Simulation summary

Compound; Space group; Method; Result
cubic vanadium mononitride; -; MS2; "unit cell volume (8 atoms) 69.08 Å³; volume per atom 8.635 Å³"
AgLiZnS2; I-4m2; SevenNet-0 (machine-learned potential); "cell volume 181.5 Å³; number of atoms in the cell 10"
CaLaRuSn; Pnma, orthorhombic; r²SCAN; "volume of the conventional unit cell 423.5 Å³; number of formula units Z 4"
BaVC; P42/mmc, tetragonal; r²SCAN; "cell volume V 143.9 Å³; number of formula units Z 2"
KRh2B2; I4/mmm, tetragonal; r²SCAN; "unit cell volume 179.3 Å³; number of formula units Z 2"
MgW2CoP4; P21/m, monoclinic; r2SCAN+rVV10; unit-cell volume (Z = 2) 233.3 Å³
cubic antiperovskite Ca3PN; -; r²SCAN; "unit-cell volume 103.8 Å³; number of atoms in the cell 5; volume per atom 20.75 Å³"
Zn15PtO12S4; Cm, monoclinic; r²SCAN; "unit cell volume (Z = 2) 868.5 Å³; volume per atom 13.57 Å³"
Mg2PbSnSe4; Pmm2; WC; "unit cell volume 197.4 Å³; number of formula units Z 1"
La3YSc4S12; Pm; MACE-MPA-0 (machine-learned potential); "volume of the unit cell 449.5 Å³; number of formula units Z 1"
Sr(PF6)2; P-4m2; r2SCAN+rVV10; "volume of the unit cell 204.1 Å³; number of atoms in the cell 15"
Mg2SiSe4; P-3m1, trigonal; MACE-MPA-0 (machine-learned potential); "cell volume 340.6 Å³; number of formula units Z 2; volume per atom 24.33 Å³"
NaBaAlO3; C2/c, monoclinic; r²SCAN; "unit cell volume 321.8 Å³; number of formula units Z 4; volume per atom 13.41 Å³"
NbWAlCu; Pmm2, orthorhombic; r2SCAN+SOC; "unit cell volume 60.85 Å³; number of formula units Z 1"
TaNb2B4; Immm; GGA-PBEsol; "unit cell volume 143.6 Å³; number of atoms in the cell 14"
TaFeP; Pnma, orthorhombic; GGA-PBE; cell volume (12 atoms) 152.3 Å³